Simulation summary

When BaAg2F6 in P-31m, no. 162 is calculated with HSE, the largest sphere-integrated Ag moment magnitude is 0.66 μB and the largest sphere-integrated F moment magnitude is 0.17 μB.
We ran GGA-PBEsol on the (110) surface plane of ordered In0.5Ga0.5As0.5Sb0.5 in P4mm, no. 99 (8.1 Å slab) and found that its N(E) within ~0.2 eV of EF is 0.201 states/eV per atom.